DFT results

Calculations on Fm-3m DyH2(111) on P63/mmc BN(0001) with r2SCAN+rVV10 with HSE06 band edges (remark: this method failed a lab check: a barrier's change between two metals on one substrate; 4f levels left out) yield an electron barrier of 1.35 eV and a hole barrier of 4.17 eV.

Calculations on Ti2WAl (space group P4/mmm) with DFT-r2SCAN yield a states at the Fermi level of 0.53 per eV per atom.

Calculations on a 2D sheet of Hf3S2SeTe3 (space group P31m) (1 layer thick) with rVV10 yield a cleavage energy of 0.38 J/m2.

Calculations on K4Ce3ScS8 (space group R-3m) with r2SCAN+rVV10 yield an energy above hull of 25 meV/atom, a cohesive energy of 4.94 eV/atom and a density of 3.42 g/cm³.

Calculations on cubic TmAu(110) grown on tetragonal AlInAs2(100) [zincblende (110)] with r2SCAN+rVV10 yield a shortest distance across of 2.72 Å and an interface dipole of -0.98 eV.

Calculations on W3MnB4 (space group Pmm2) with DFT-r2SCAN yield a states at the Fermi level of 0.30 per eV per atom.

With r2SCAN+rVV10, we obtain for tetragonal Ti5Si4(100) grown on cubic BAs(111)A, lattice match 4 (remark: this method failed a lab check: work of separation) a work of separation of 3.04 J/m².

With DFT-r2SCAN, we obtain for Ag4SF (space group P-1) an elastic constant (C45) of -4.8 GPa, an elastic constant (C46) of -4.0 GPa and an elastic constant (C56) of 3.3 GPa.

With DFT-r2SCAN, we obtain for DyV6Sn6 (space group P6/mmm) an interband ε2 (0.5 eV) of 76, an interband ε2 (0.75 eV) of 42, an interband ε2 (1 eV) of 41, an interband ε2 (1.25 eV) of 29, an interband ε2 (1.5 eV) of 22 and an interband ε2 (2 eV) of 16.

Calculations on TlSmTe2 (space group R-3m) (calculated at 300 K) with r2SCAN+rVV10 yield a frequency below which heat is carried in 100 nm grains (50%) of 32 cm-1 and a frequency below which heat is carried in 100 nm grains (90%) of 117 cm-1.

Calculations on CaMg6Zr (space group P4/mmm) with DFT-r2SCAN yield a shear modulus of 24.9 GPa, a Young's modulus of 62.2 GPa, a Poisson ratio of 0.25, a density of 2.37 g/cm³, a hydrostatic bulk modulus of 41.1 GPa and a universal anisotropy index of 2.4.

With SOGGA, we obtain for La2Cu2Zn4SiGe (space group Pmm2) (1 + 1 superlattice) a volume of 17.7 Å³/atom.

With DFT-r2SCAN, we obtain for Ca2Cu4GeAs3 (space group P-4m2) (remark: metallic, and in good metals electrons carry most of the heat) a bulk over shear modulus of 2.70, a longitudinal sound speed of 4.67 km/s, a transverse sound speed of 2.32 km/s, a mean sound speed of 2.61 km/s, a Debye temperature of 299 K and a minimum lattice thermal conductivity of 0.77 W/(m K).

Calculations on Ta2V3Ga (space group R-3m) with DFT-r2SCAN yield a unscreened plasma energy of free electrons of 3.78 eV, a least unscreened plasma energy over polarisations of 3.70 eV, a lowest plasmon of 20.12 eV, a plasmonic quality −ε1/ε2 at 633 nm of 0.01, a sunlight absorbed by an opaque piece of 38 % and a daylight through a 10 nm film of 18 %.

With DFT-HSE06, we obtain for SrCa8Sb6(10-10) surface (space group R-3) (SrCa8Sb6-terminated, with SrCa8Sb6 beneath, from the bulk band edges) a surface ionization energy of 3.99 eV.

With PET-OMat-S (machine-learned potential), we obtain for In5AlP4Sb2 (space group P3m1) a lowest optical phonon at the zone centre (negative if imaginary) of 24.24 cm⁻¹.

With DFT-r2SCAN, we obtain for La2CrC2 (space group P4_2/mnm) a formation energy of -0.10 eV/atom.

Calculations on double perovskite Ba2ScNbO6 (space group Fm-3m) with DFT (LDA) yield a mean electronic relative permittivity of 5.311, a long-wavelength refractive index (mean over directions) of 2.304 and a birefringence (extraordinary less ordinary index) of 0.000.

Calculations on a V_Cd center in MgCd2ZnSe4 (space group I-4) (Wyckoff 2c, x = 0, y = 0.5, z = 0.25, in the chemical potential limit that most favors the defect) with r2SCAN+rVV10 with HSE06 band edges yield a formation energy with Fermi level in mid gap of 1.73 eV.

With DFT-r2SCAN, we obtain for Zr2RhAs (space group Amm2) a field gradient Vzz (Rh) of 5.27 ×10²¹ V/m², a field gradient's asymmetry (Rh) of 0.56, a field gradient Vzz (As) of -4.79 ×10²¹ V/m², a field gradient's asymmetry (As) of 0.53, a quadrupole coupling size (As) of 36.1 MHz and a highest NQR line (As) of 18.8 MHz.

With r2SCAN+rVV10, we obtain for Po3Br (space group P-1) a field gradient Vzz (Br) of -6.87 ×10²¹ V/m², a field gradient's asymmetry (Br) of 0.34, a quadrupole coupling size (Br) of 51.3 MHz and a highest NQR line (Br) of 26.1 MHz.

With DFT-r2SCAN, we obtain for Sr3Zn2Sn4 (space group C2/m) a mean Bader basin volume (Sr) of 21.5 Å³, a mean Bader basin volume (Zn) of 23.6 Å³ and a mean Bader basin volume (Sn) of 38.8 Å³.

Calculations on La2MgFe2 (space group Cmmm) with DFT-r2SCAN yield a plasma frequency of 3.31 eV, a rms Fermi velocity of 4.19 ×10⁵ m/s, a resistivity times mean free path of 20.2 ×10⁻¹⁶ Ω m², a lowest plasma frequency of 2.73 eV, a highest plasma frequency of 3.80 eV and a resistivity times mean free path along best axis of 15.9 ×10⁻¹⁶ Ω m².

Calculations on CaFeSn2O6 (space group P4_2/nmc) with r2SCAN+U yield a sizes of spin moments (with spin-orbit coupling, Fe) of 3.42 μB and a net spin moment (with spin-orbit coupling) of 4.00 μB per formula unit.